## rhombohedral Lu₅Co₂B₆ [R-3m]
r2SCAN results
conventional cell volume (hexagonal axes): 548.7 Å³
number of atoms in the cell: 39

## monoclinic Rb₂Cr₃S₄ [Cm]
r2SCAN+rVV10 results
conventional cell volume (Z = 2): 441.0 Å³

## hexagonal NdZnAsO [P6₃mc]
r2SCAN results
conventional cell volume (8 atoms): 151.6 Å³

## Cs2Ba3Bi4 [Pnma]
r2SCAN+rVV10 results
conventional cell volume: 1620 Å³
number of formula units Z: 4

## monoclinic NiPdPt₂Co₄O₈ [C2/m]
PBE results
conventional cell volume: 330.5 Å³
number of atoms in the cell: 32

## α-KHF2 [I4/mcm]
PBE results
conventional cell volume (16 atoms): 227.3 Å³

## VTaC [R3m]
SevenNet-l3i5 (machine-learned potential) results
conventional cell volume (hexagonal axes): 114.0 Å³
number of formula units Z: 3
volume per atom: 12.67 Å³

## zinc-blende GaAs [F-43m]
r2SCAN+rVV10 results
conventional cell volume (8 atoms): 180.3 Å³

## orthorhombic BaSr₆Ca₅ [Immm]
r2SCAN results
conventional cell volume: 1238 Å³
number of atoms in the cell: 24

## orthorhombic InAl₂NP₂ [Imm2]
AM05 results
conventional cell volume (Z = 2): 221.2 Å³
volume per atom: 18.44 Å³

## monoclinic ordered NiSi₀.₂₅Ge₀.₇₅ [Pm]
PBE results
conventional cell volume: 108.4 Å³
number of atoms in the cell: 8

## GdYbLuO4 [Pmc21]
r2SCAN results
conventional cell volume (Z = 2): 192.8 Å³
volume per atom: 13.77 Å³

## tetragonal ordered TiCuGe₀.₅Si₀.₅As [P-4m2]
r2SCAN results
conventional cell volume (8 atoms): 118.8 Å³

## monoclinic Ge₂SnO₄ [C2/m]
MACE-MPA-0 (machine-learned potential) results
conventional cell volume (Z = 2): 207.6 Å³

## trigonal RbFeMo₂O₈ [P-3m1]
vdW-DF2 results
conventional cell volume: 222.4 Å³
number of formula units Z: 1

## NiPt14Sb [Cmmm]
r2SCAN results
conventional cell volume (32 atoms): 497.0 Å³

## tetragonal Ba₂GaTaO₆ [P4/mmm]
PBE results
conventional cell volume: 136.6 Å³
number of formula units Z: 1

## tetragonal WMoSe₆ [P4/mmm]
PET-OMAD-S (machine-learned potential) results
conventional cell volume: 232.8 Å³
number of formula units Z: 1

## C15 TaBe₂
r2SCAN results
conventional cell volume (Z = 8): 275.8 Å³

## tetragonal TiFeCo₂Ir₂Ga₂ [P-4m2]
r2SCAN results
conventional cell volume: 105.3 Å³
number of atoms in the cell: 8

## VP [Cmcm]
r2SCAN results
conventional cell volume: 101.1 Å³
number of formula units Z: 4

## cubic BN [F-43m]
PBEsol+D3(BJ) results
conventional cell volume (8 atoms): 46.44 Å³
volume per atom: 5.805 Å³

## trigonal NaEuGaF₆ [P3]
r2SCAN+rVV10 results
conventional cell volume (Z = 1): 108.6 Å³
volume per atom: 12.07 Å³

## rock salt EuO
r2SCAN+rVV10 results
conventional cell volume (8 atoms): 126.6 Å³